First-principles data

- NaPrO2 [I41/amd], Pr on Na's site: r²SCAN with HSE06 band edges (remark: further charges may be stable) number of unpaired electrons outside 4f shells in charge state +2 0.00, number of unpaired electrons outside 4f shells in charge state +1 1
- Mg$_2$NF [#141], Mg-site Gd: r²SCAN with HSE06 band edges (remark: further charges may be stable) number of unpaired electrons outside 4f shells in charge state +1 0.00, number of unpaired electrons outside 4f shells in charge state 0 1
- Al$_3$AgAs$_2$Te$_2$ [#115], Ag-site Tb: r²SCAN+rVV10 with HSE06 band edges (remark: further charges may be stable) number of unpaired electrons outside 4f shells in charge state +2 0.00, number of unpaired electrons outside 4f shells in charge state +1 1
- ordered W$_{0.5}$Mo$_{0.5}$O$_3$ [#38], W-site Sm: r²SCAN with HSE06 band edges number of unpaired electrons outside 4f shells in charge state 0 1, number of unpaired electrons outside 4f shells in charge state -1 0.00, number of unpaired electrons outside 4f shells in charge state -3 0.00